Simulation summary

compound & symmetry & system & method & classical energy barrier to non-radiative capture at the defect [eV] & acceptor-related emission peak energy [eV] \\
\hline
monoclinic Sr₅Ga₆O₁₄ (strontium gallium oxide) & P2₁/c, monoclinic & O-site N (N(O)) & r²SCAN, against HSE06's band edges & 0.48 & 1.46 \\